First-principles data

At the HSE06+D3 level, 4H-SnS₂ shows an atomic volume of 21.8 Å3/atom. According to DFT (r2SCAN), the Al₂Mo₃Nb₃(101̄1) surface (R32, no. 155) has a vacuum work function of 3.88 eV. At the DFT (r2SCAN) level, Mn2TiO4 (P4322) shows an enthalpy of formation of -2.56 eV per atom. In the lab, it shows a formation enthalpy of -1750 kJ/mol, or -2.5911 eV/atom (tetragonal, 298 K). According to WC, a 2D sheet of BiOI (+1.5% in-plane biaxial strain) has a calculated lowest direct band-gap energy E_dir of 1.685 eV. According to r2SCAN+rVV10, Hg₂KO₂I (P6₂22, no. 180) has an enthalpy of formation of -0.87 eV per atom. At the r2SCAN+rVV10 level, RbIBr (I4/mmm, no. 139) shows an atomic volume of 42.3 Å3/atom. At the DFT (r2SCAN) level, Sc2AlN (P63/mmc) shows an enthalpy of formation of -1.24 eV per atom. According to DFT (r2SCAN), ThSrNa₂F₈ (I4̄m2, no. 119) has an enthalpy of formation of -3.93 eV per atom. At the DFT (r2SCAN) level, Pt₄MoNb (Pmmm, no. 47) shows a second-order elastic constant C11 of 474 GPa, a second-order elastic constant C12 of 223 GPa, a second-order elastic constant C13 of 126 GPa, a second-order elastic constant C22 of 423 GPa, a second-order elastic constant C23 of 224 GPa and a second-order elastic constant C33 of 480 GPa. According to r2SCAN+rVV10, ordered Ba₀.₂₅Ca₀.₇₅Te (P6₃/mmc, no. 194) (T = 600 K) has a median MFP of heat-carrying phonons of 10 nm, a median velocity of the phonons responsible for heat conduction of 1.7 km s⁻¹ and a median lifetime of heat-carrying phonons of 7.1 ps. According to HSE06 with spin–orbit coupling, free carriers (electrons) in BiYCaSe₄ (P2/m, no. 10) has a maximum PF/τ at 300 K of 8.2 ×10¹⁰ W/(m K² s), a maximum PF/τ at 600 K of 19 ×10¹⁰ W/(m K² s) and a maximum PF/τ at 900 K of 32 ×10¹⁰ W/(m K² s). According to DFT-PBEsol, SnPbMg₂Te₄ (P2/m, no. 10) has an enthalpy of formation of -0.56 eV per atom. According to DFT (r2SCAN), AgAl2 (P4/nmm) has an atomic volume of 16.3 Å3/atom. According to DFT (LDA), PbHg3ZnTe5 (R3m) (remark: doubtful: the gap is so narrow that the bands may be inverted) has a m_e* of 0.05 m_e. At the r2SCAN with HSE06's shift level, amorphous B₆₃H₃₀N₇ (1.746 g/cm3) (remark: a learned potential made the glass; this method failed a lab check: refractive index) shows a refractive index at a wavelength of 633 nm of 2.515. According to DFT (r2SCAN), IrLa₃Ba (C2/m, no. 12) has a bulk modulus of 20.3 GPa. According to r2SCAN with HSE06 band edges, a silver vacancy (V(Ag)) in chalcopyrite GaAgSe₂ has a charge-state transition level (0/1-) referenced to the VBM of 0.05 eV and a charge-state transition level (0/1-) under the CBM of 1.35 eV. At the DFT (r2SCAN) level, RuSrO₄ (I4₁/a, no. 88) (T = 300 K) shows a lattice thermal conductivity κ_L in the a direction of 1.9 W/m-K, a κ_L,b of 1.9 W/m-K and a κ_L along c of 1.6 W/m-K. According to r2SCAN with HSE06 band edges, amorphous Al₂O₃ with a crystalline Re overlayer, with 2 interfacial O atoms per nm² (remark: a learned potential made the glass; doubtful) has a hole injection barrier of 3.95 eV. At the r2SCAN+U level, SrMgCoF6 (P-31c) (remark: without LO-TO splitting) shows a highest Γ-point phonon frequency of 522 cm-1. According to r2SCAN shifted to the HSE06 gap, AlAsO₄ (I4̄, no. 82) has an energy at which direct absorption first reaches 1 per micrometre of 7.33 eV, a calculated absorption onset relative to the band gap of 0.72 eV, an energy at which direct absorption first reaches 10 per micrometre of 7.59 eV, an absorption coefficient at 589 nm from direct transitions of 0.00 per μm and a theoretical maximum power conversion efficiency of a 0.5 μm thick solar cell from direct absorption of 0.0 %. At the PET-OMAD-S (machine-learned potential) level, the (010) surface of Y2PtSi (Amm2) (5.9 Å film) shows a γ_surf of 1.37 J/m². At the hybrid DFT (HSE06) level, Mo₂WO₆ (P4₂/mnm, no. 136) shows a calculated electronic band gap of 0.17 eV. At the r2SCAN with spin–orbit coupling level, ThCuNaTe₃ (Cmcm, no. 63) shows a SOC-induced valence-band spin splitting of 0.00 meV, a spin-splitting parameter α of the valence band of 0.00 eV Å, a conduction-band spin splitting of 0.00 meV and a conduction-band spin-splitting constant α of 0.00 eV Å.